Simulation summary

| crystal | space group | system | functional | remark | result |
|---|---|---|---|---|---|
| AlB2-type CaSi2 | P6/mmm | at 2.5 GPa | r²SCAN | - | density of states within about 0.2 eV of the Fermi level 0.469 states/eV per atom; mean Fermi velocity 6.925 10⁵ m/s |
| Ba2PdAuIn4 | Amm2 | - | r²SCAN | - | electrons per atom (filled shells, In 5s) 1.3; band centre from the Fermi level (filled shells, In 5s) -5.31 eV; electrons per atom (filled shells, In 5p) 2.4; band centre from the Fermi level (filled shells, In 5p) -2.44 eV |
| Heusler Ni2TaGa | - | - | r²SCAN | - | states at Fermi level with spin-orbit coupling 0.49 per eV per atom |
| MgCdSTe | Pmm2 | -4.5% biaxial strain parallel to (001), zero out-of-plane strain | PET-MAD-S 1.6+D3(BJ) (machine-learned potential) | - | energy relative to the unstrained cell 40.50 meV/atom; mean in-plane stress, positive in tension -5.620 GPa |
| cubic Ir(110) grown on rhombohedral Ba3As2O8(01-12) | - | - | r²SCAN+rVV10 | this method failed a lab check: work of separation | work of separation 1.04 J/m² |
| GaAsO4 | P21/c | - | r²SCAN+rVV10 | - | bulk modulus 229 GPa |
| tetragonal PdHg(110) grown on tetragonal Bi2O2Te(101) | - | - | r²SCAN+rVV10 | - | shortest distance across 2.63 Å |
| V11S21 | R-3 | - | r²SCAN | - | net magnetic moment 0.41 μB/atom |
| bixbyite In2O3 | - | pair made of In-site Si and In-site Si (Si_In–Si_In) | HSE | - | binding energy (positive if they attract) (Si_In(+1) + Si_In(+1) + h⁺ → Si_In–Si_In(+3)) 0.70 eV; binding energy (positive if they attract) (Si_In(+1) + Si_In(+1) → Si_In–Si_In(+2)) 0.52 eV |
| film of fcc Pt(111) on triclinic In4Sn3O12(001) | - | - | r²SCAN+rVV10 with HSE06 band edges | this method failed a lab check: a barrier's change between two metals on one substrate | electron barrier 0.462 eV; hole barrier 2.32 eV |
| Li3AsSe4 | Pmn21 | - | r²SCAN | - | mean electron effective mass 0.95 m_e |
| HgI2 on MoS2 | - | - | r²SCAN+rVV10 with HSE06 band edges | - | electron barrier from the lower sheet into the upper 0.270 eV |
| CaCu3Ni4O12 | Im-3 | - | r²SCAN+U | metallic, and in good metals electrons carry most of the heat | bulk over shear modulus 2.02; longitudinal sound speed 7.33 km/s; transverse sound speed 4.00 km/s; mean sound speed 4.46 km/s; Debye temperature 635 K; minimum lattice thermal conductivity 1.9 W/(m K) |
| BaIrPd2Ga4 | R-3m | - | r²SCAN | - | nearest neighbours (Pd–Ga) 2.61 Å; nearest neighbours (Ir–Ga) 2.62 Å; nearest neighbours (Ba–Ga) 3.37 Å |
| LiCeSnBr6 | P-31c | - | r²SCAN+U | - | computed band gap 2.10 eV |
| cubic CaTe(100) on a half-Heusler YPtSb(100) substrate, coincidence cell 2 | - | - | r²SCAN+rVV10 with HSE06 band edges | - | valence offset (film less substrate) -1.79 eV; conduction offset (film less substrate) -0.408 eV |
| ordered Rb0.5Na0.5O2 | P-1 | - | HSE | - | computed band gap 2.19 eV |
| SrRhZnSn2 | P4/nmm | - | r²SCAN | - | resistivity times mean free path along worst axis 28.2 ×10⁻¹⁶ Ω m² |
| Mg2Cr5C3 | R-3m | nonmagnetic calculation | r²SCAN | - | volume 11.3 Å³/atom |
| ordered Ge0.5Si0.5O2 | I-4 | - | r²SCAN | without LO-TO splitting | highest zone-center phonon frequency 1031 cm-1 |
| La3Mg3Ir2Pt | P-62m | - | r²SCAN | - | states at the Fermi level per eV per atom of its element (La 5d) 0.75; states at the Fermi level per eV per atom of its element (La 4f) 0.072; states at the Fermi level per eV per atom of its element (Ir 5d) 0.23; states at the Fermi level per eV per atom of its element (Pt 5d) 0.10 |
| Ag4Al | I4/m | - | r²SCAN | - | states at the Fermi level per eV per atom of its element (Ag 4d) 0.047; states at the Fermi level per eV per atom of its element (Al 3p) 0.51 |
| Sc2Ti2O5Se2 | I4/mmm | - | r²SCAN | - | density 4.14 g/cm³; cohesive energy 6.28 eV/atom |
| P6/mmm YCu5(0001) on F-43m BN(111)B | - | - | r²SCAN+rVV10 with HSE06 band edges | this method failed a lab check: a barrier's change between two metals on one substrate | electron barrier 5.02 eV; hole barrier 0.776 eV |
| Tl3NpSb3Se8 | R-3m | - | r²SCAN+rVV10 shifted to the HSE06 gap | - | computed onset above band gap 0.54 eV; onset of direct absorption at 10 per μm 1.72 eV; direct absorption at 589 nm 20 per μm; efficiency of an ideal solar cell 0.5 μm thick by direct absorption 11.2 % |
| Ba2ZnB6O12 | P-1 | n-type conduction | HSE06 + SOC | - | Seebeck coefficient at 900 K (doping 1e+18 per cm³) -572 μV/K; Seebeck coefficient at 900 K (doping 1e+19 per cm³) -374 μV/K; Seebeck coefficient at 900 K (doping 1e+20 per cm³) -185 μV/K; Seebeck coefficient at 900 K (doping 1e+21 per cm³) -40 μV/K |
| rock-salt MgSe | Fm-3m | - | r²SCAN, quasi-harmonic to first order | - | mean linear thermal expansion at 300 K by r2SCAN 17.4 10⁻⁶/K; mean linear thermal expansion from 300 to 1000 K by r2SCAN 18.1 10⁻⁶/K; mean Grüneisen parameter at 300 K by r2SCAN 1.78; thermal pressure coefficient at 300 K by r2SCAN 3.37 MPa/K |
| Tl2CuCo3F12 | P1 | - | r²SCAN+U | - | energy above hull 51 meV/atom; density 5.30 g/cm³; formation energy with spin-orbit coupling -2.095 eV/atom |
| YBiV2O8 | I-4m2 | - | r²SCAN shifted to the HSE06 gap + SOC | - | refractive index at 589 nm (across c) 2.19; refractive index at 589 nm (along c) 2.42 |
| tetragonal CuBSe2(110) grown on rhombohedral ScBO3(10-14) | - | - | r²SCAN+rVV10 | - | work of separation 0.67 J/m²; shortest distance across 1.43 Å; interface dipole 0.66 eV |
| C9H10NO12Tb | P-1 | - | r²SCAN+rVV10 | - | electrons per atom (filled shells, C 2p) 2.2; band centre from the valence band top (filled shells, C 2p) -5.21 eV; electrons per atom (filled shells, O 2p) 4.8; band centre from the valence band top (filled shells, O 2p) -3.07 eV |
| Sr3WP4 | P-421c | - | r²SCAN | - | net magnetic moment 0.00 μB/atom |